Within r2SCAN, RbAc2Ag5Sn in P-6m2 is found to have a unit cell volume (9 atoms) of 270.6 Å³ and a volume per atom of 30.07 Å³.
Within TPSSh, Bi2Ba5O2 in #123 is found to have a unit cell volume of 308.6 Å³, a number of atoms in the cell of 9 and a volume per atom of 34.29 Å³.
Within r2SCAN, Fe7Co16BeSn7P in I4mm is found to have a cell volume of 817.9 Å³ and a number of formula units Z of 2.
magnesium metagermanate in #11 was studied in HSE06+D3, where its cell volume equals 121.4 Å³ and its number of formula units Z equals 2.
Cs2GeCl2Br2 in #139 was studied in LDA, where its cell volume V equals 452.8 Å³, its number of atoms in the cell equals 14 and its volume per atom equals 32.34 Å³.
Within LDA, NaK5Se3 in #189 is found to have a unit cell volume of 298.8 Å³ and a number of atoms in the cell of 9.
In4BSb5 in #160 was studied in HSE06, where its volume of the unit cell (hexagonal axes, Z = 3) equals 949.9 Å³ and its volume per atom equals 31.66 Å³.
Ni4PtFeMn4 in #99 was studied in PBEsol, where its unit cell volume (10 atoms) equals 120.5 Å³.
Within r2SCAN+rVV10, Be2LiNa2F7 in #113 is found to have a volume of the unit cell of 266.9 Å³ and a number of atoms in the cell of 24.
InLiZnS2 in I-4m2 was studied in WC, where its conventional cell volume equals 196.6 Å³ and its number of atoms in the cell equals 10.
Within SOGGA, TaTi in #74 is found to have a conventional cell volume (Z = 4) of 135.5 Å³.
ZnSn5O6 in #6 was studied in PBE+D3(BJ), where its volume of the conventional unit cell equals 209.9 Å³ and its number of atoms in the cell equals 12.
In2PAs in R3m was studied in PBE, where its unit cell volume (hexagonal axes) equals 336.2 Å³ and its number of formula units Z equals 3.
barium diazenide in #15 was studied in PET-OMAD-S (machine-learned potential), where its cell volume equals 216.0 Å³ and its number of atoms in the cell equals 12.
PtSn2S3Se3 in #156 was studied in r2SCAN+D3(BJ), where its cell volume V equals 207.0 Å³ and its number of atoms in the cell equals 9.
Within PBEsol, NaCu2 in P6/mmm is found to have a cell volume V (Z = 1) of 52.24 Å³ and a volume per atom of 17.41 Å³.
RuCs2Br5Cl in #107 was studied in r2SCAN, where its cell volume V equals 619.0 Å³ and its number of atoms in the cell equals 18.
pyrite-type RuS2 in Pa-3 was studied in PET-OMAD-S+D3(BJ) (machine-learned potential), where its volume of the conventional unit cell equals 169.2 Å³ and its number of formula units Z equals 4.
Within PBEsol, WAl4 in I4/m is found to have a unit cell volume (Z = 2) of 151.1 Å³.
Within r2SCAN+rVV10, In2BiSe4 in #74 is found to have a unit cell volume of 816.5 Å³, a number of atoms in the cell of 28 and a volume per atom of 29.16 Å³.
UAs in P63/mmc was studied in r2SCAN, where its cell volume equals 127.4 Å³, its number of formula units Z equals 2 and its volume per atom equals 31.86 Å³.
Within r2SCAN, NbNa3S4 in #43 is found to have a unit cell volume of 6113 Å³ and a number of formula units Z of 32.
Within r2SCAN, Ti4PN3 in #194 is found to have a cell volume (Z = 2) of 171.7 Å³.
Within EAM (force field), CoFe in P21/m is found to have a conventional cell volume of 45.45 Å³ and a number of atoms in the cell of 4.